Simulation summary

DFT-HSE06 predicts that a silicon vacancy defect (Vac_{Si}) in K-phase YSiO₂N in C2/c, monoclinic (frac. coords [0.22, 0.46, 0.12], Wyckoff symbol 8f) (remark: By its imaginary polar vibration the perfect crystal would distort at 0 K, and these numbers are for the undistorted form) has a trap level E_t − E_v (+2/+1) of 2.11 eV, a trap depth E_c − E_t (+2/+1) of 3.66 eV, a trap level E_t − E_v (−1/−2) of 2.87 eV, a trap depth E_c − E_t (−1/−2) of 2.90 eV, a trap level E_t − E_v (−2/−4) of 3.31 eV and a trap depth E_c − E_t (−2/−4) of 2.46 eV.
r²SCAN+rVV10 gives Au3SnSb in P21/m an average atomic basin volume of gold from Bader analysis of 25.0 Å^3, an average atomic basin volume of tin from Bader analysis of 19.5 Å^3 and an average atomic basin volume of antimony from Bader analysis of 24.8 Å^3.
DFT-HSE06 predicts that a lithium interstitial defect (Liᵢ) in amorphous Ti₃₃.₃₃O₆₆.₆₇ (avg. over sites) (remark: this method missed its lab check; a learned potential made the glass; only 1 of 6 sites gave a value) has an E_t − E_V, vertical transition 0 → +1 of 2.50 eV and an E_CBM − ε_vert(0→+1) of 1.74 eV.
r²SCAN with HSE06 band edges gives substitutional chlorine on the oxygen site (Cl_{O}) in BeKPO₄ in Pna2₁, orthorhombic (site 4a: 0.25 0.04 0.23) (remark: further charges may be stable) a ZPL energy for hole capture by the -1 charge state of 4.49 eV, a relaxation energy for hole capture in charge state -1 of 1.88 eV, a mean phonon energy of the q → q + 1 hole-capture transition with q = -1 of 74 meV, a lower bound on the electron–phonon coupling strength (Huang–Rhys S) for hole capture at defect charge -1 of 25.2, a classical activation energy for non-radiative capture of a hole by the defect with charge -1 of 0.91 eV and an emission maximum assuming radiative hole capture by a center of charge -1 of 2.61 eV.
DFT-r2SCAN gives LaRhZn11 in C2/m a stiffness coefficient c11 of 160 GPa, a stiffness coefficient c12 of 62.5 GPa, a stiffness coefficient c13 of 61.8 GPa, a stiffness coefficient c22 of 160 GPa, a stiffness coefficient c23 of 72.5 GPa and a stiffness coefficient c33 of 147 GPa.
r²SCAN+rVV10 predicts that BiMoO4 in Cmc21 has a V/N of 13 Å³/atom.
DFT-PBEsol predicts that Zn₃PbSe₂Te₂ in Amm2, orthorhombic (at the lattice parameters of PbCd₃Se₂Te₂) (remark: doubtful) has a mean clamped-ion dielectric constant of 10.42 and a n_avg (long-wavelength limit, mean over directions) of 3.228.
r²SCAN+rVV10 gives a P4/nmm LaOCl(001)/Fm-3m Pd(100) junction (remark: this method missed its lab check) an out-of-plane high-frequency dielectric constant of the film of 3.95.
DFT-r2SCAN gives the half-Heusler CoTiSb(110) surface in F-43m, cubic (CoTiSb termination above CoTiSb) a surface relaxation Δz of the outer Ti atoms (relative to the slab center, outward positive) of -0.17 angstrom, a surface relaxation Δz of the outer Co atoms (relative to the slab center, outward positive) of -0.20 angstrom and a surface relaxation Δz of the outer Sb atoms (relative to the slab center, outward positive) of 0.20 angstrom.
DFT-r2SCAN predicts that Pt₂Ni₃Ta₂ in C2/m, monoclinic has a λ at the reflectance dip of 600 nm and a reflectance R(λ_dip) of 50 %.
DFT-r2SCAN gives Al₃Fe₄W in P4/mmm, tetragonal a modulus of the Fe atomic spin moment with SO coupling of 2.19 μB.
DFT-PBEsol predicts that Ga₃CoHf₃ in C2/m, monoclinic has a lowest ω_opt(Γ) (< 0 if imaginary) of 54.96 cm^-1.
DFT-r2SCAN predicts that RhMgRbF₆ in Imma, orthorhombic has a V/N of 15 Å³/atom.
r²SCAN+rVV10 predicts that the NiFe₃(0001) surface in R-3m, rhombohedral (6.5 Å thick) has a vacuum work function of 3.9 eV.
DFT-r2SCAN predicts that NiCN₂ in P6₃/mmc, hexagonal has an AFM–PM transition temperature T_N of 321 K, a T_MF of 583 K, a Weiss temperature of -367 K, an energy width of the spin-wave spectrum of 186 meV and a fastest spin-wave speed of 100 km s⁻¹.
r²SCAN+rVV10 with HSE06 band edges gives Pm-3m PbTiO3(110) on P31c Si3N4(10-10) an E_v(PbTiO₃) - E_v(Si₃N₄) of -0.68 eV and an E_c(PbTiO₃) - E_c(Si₃N₄) of -4.11 eV.
HSE06+BSE predicts that Ag₃SO₄F in P-43m, cubic (at a pressure of 4 GPa) has a binding energy of the lowest zero-momentum exciton of 0.788 eV and a n(589 nm) with excitonic effects of 1.873.
DFT-r2SCAN predicts that Sn₅Si₂C in P3m1, trigonal has a lowest ω_opt(Γ) (< 0 if imaginary) of 34.48 cm^-1.
r²SCAN+U gives a neutral O vacancy in Ni2AlTaO6 in R3 (O-rich) a defect formation enthalpy ΔH_f of 6.2 eV.
DFT-r2SCAN predicts that the double perovskite IrLa₂LiO₆(010) surface (O termination above O, from the bulk band edges) has a surface electron affinity χ of 4.7 eV.
DSH predicts that Al₂MgO₄ spinel (+1.5% strain along [111], no Poisson relaxation) has a spectral reflectance at 589 nm of 5.120 %, a real part of the complex refractive index at 589 nm of 1.585, an extinction coefficient k at 589 nm of 0.000, a real part of the complex refractive index at 193 nm of 1.679 and an extinction coefficient k at 193 nm of 0.000. Experimentally, unstrained Al2MgO4 (spinel, Fd-3m) has a refractive index of 1.727 (single crystal, at 589 nm).
DFT-HSE06 gives PbCsI₃ in Cmcm, orthorhombic (under biaxial strain of +1.6% in the (001) plane) a threshold energy for strong absorption (10 per micrometer) of 3.367 eV, a spectral reflectance at 589 nm of 15.20 %, a real part of the complex refractive index at 589 nm of 2.278, an extinction coefficient k at 589 nm of 0.000, a real part of the complex refractive index at 193 nm of 1.457 and an extinction coefficient k at 193 nm of 0.522. When unstrained PbCsI3 (phase not stated) is measured, the refractive index is 2.46 (at 435 nm).
r²SCAN+rVV10 gives PaCl5 in C2/c a phonon free energy F_ph(50 K) of 28 meV/atom, a phonon free energy F_ph(100 K) of 21 meV/atom, a phonon free energy F_ph(200 K) of -5 meV/atom, a phonon free energy F_ph(298 K) of -41 meV/atom, a phonon free energy F_ph(600 K) of -195 meV/atom and a phonon free energy F_ph(1000 K) of -458 meV/atom.
DFT-r2SCAN gives Mn3Be2Si4 in C2/c an average QTAIM charge of Mn of -0.48 e, an average QTAIM charge of Be of 1.46 e and an average QTAIM charge of Si of -0.37 e.
r²SCAN+U predicts that CaCuGe2O6 in C2/c has an average QTAIM charge of Ca of 1.62 e, an average QTAIM charge of Cu of 1.25 e, an average QTAIM charge of Ge of 2.49 e and an average QTAIM charge of O of -1.31 e.
LDA (VWN) predicts that SnHfS₂Te₂ in P-3m1, trigonal has a density of states N(E) averaged over approximately E_F ± 0.2 eV of 0.213 states/eV per atom.
r²SCAN+U gives MnMgO₃ in R-3, rhombohedral (temp. 600 K) a third-order force as a percentage of the second-order force for classical thermal displacements of 18, a four-phonon scattering as a percentage of all scattering of heat-carrying phonons of 8 and a Wigner coherence term as a percentage of total κ_L of 6.
DFT-r2SCAN gives AlGa₂Ca₂ in C2/m, monoclinic a 3d-projected local density of states at the Fermi level per eV per calcium atom of 0.32, a 4s-projected local density of states at the Fermi level per eV per gallium atom of 0.026, a 4p-projected local density of states at the Fermi level per eV per gallium atom of 0.51 and a 3p-projected local density of states at the Fermi level per eV per aluminum atom of 0.18.
DFT-PBEsol predicts that Mg₅Cd₂S₇ in R3m, rhombohedral has a low-frequency dielectric constant of 7.
DFT-r2SCAN predicts that Cu5Ge2 in R-3m (remark: metallic, and in good metals electrons carry most of the heat) has a ratio of bulk to shear moduli (K/G) of 6.67, a v_l of 4.29 km s⁻¹, a transverse sound velocity of 1.52 km s⁻¹, a mean sound velocity v_m of 1.73 km s⁻¹, a Debye temp. of 216 K and a lower limit of lattice thermal conductivity of 0.72 W m-1 K-1.
DFT-r2SCAN predicts that AgZn2Al2 in R-3m has a ρ × λ (worst axis) of 11.6 ×10⁻¹⁶ Ω m².
r²SCAN+rVV10 predicts that Tl₃RbBr₈ in C2/m, monoclinic has a nearest-neighbour bond length d(Tl–Br) of 2.58 angstrom and a nearest-neighbour bond length d(Rb–Br) of 3.46 angstrom.